Calculated properties

CsYCdF6 [Imma] | r²SCAN | cell volume V 764.3 Å³ | number of formula units Z 4
B$_{2}$AsSb [R3m, no. 160] | r²SCAN | cell volume V (hexagonal axes, Z = 3) 191.4 Å³ | volume per atom 15.95 Å³
sulvanite-type VCu$_{3}$Te$_{4}$ | PET-OMAD-S (machine-learned potential) | cell volume V 197.2 Å³ | number of formula units Z 1
zirconium tantalum carbide (ZrTa$_{2}$C$_{3}$) [P2/m, no. 10] | r²SCAN | cell volume V (12 atoms) 140.0 Å³
Sc-Fe-Co compound Sc$_{3}$FeCo$_{2}$ [P4/mmm, no. 123] | r²SCAN | cell volume V 96.78 Å³ | number of atoms in the cell 6
Li8HfO6 [R-3] | GGA-PBEsol | cell volume V (hexagonal axes, Z = 3) 400.9 Å³
HfSe$_{2}$S [P$\bar{1}$, no. 2] | r²SCAN | cell volume V (8 atoms) 185.5 Å³ | volume per atom 23.19 Å³
Zr8V7Ge8 [P-4m2] | r²SCAN | cell volume V 406.9 Å³ | number of atoms in the cell 23
Y-Sc-Au-Ag compound YScAuAg [F$\bar{4}$3m, no. 216] | rSCAN | cell volume V 345.1 Å³ | number of formula units Z 4
GaAlSe3 [Cc] | r²SCAN | cell volume V (Z = 4) 504.8 Å³
Sc$_{2}$SeTe$_{2}$ [P$\bar{6}$m2, no. 187] | GGA-PBE | cell volume V (5 atoms) 153.4 Å³
sodium nitride (NaN$_{3}$) [I4/mcm, no. 140] | r²SCAN | cell volume V 198.9 Å³ | number of formula units Z 4 | volume per atom 12.43 Å³
thallium aluminum antimonide (TlAlSb$_{2}$) [P$\bar{4}$m2, no. 115] | GGA-PBEsol | cell volume V (Z = 1) 130.9 Å³
molybdenum chromium carbide (MoCrC$_{2}$) [P$\bar{3}$m1, no. 164] | GGA-PBEsol | cell volume V 37.00 Å³ | number of formula units Z 1
CdGeN$_{2}$ [R$\bar{3}$m, no. 166] | PET-OMat-S (machine-learned potential) | cell volume V (hexagonal axes, Z = 3) 202.9 Å³
hafnium zirconium sulfide (HfZrS$_{4}$) [Pc, no. 7] | GGA-PBEsol | cell volume V 231.3 Å³ | number of formula units Z 2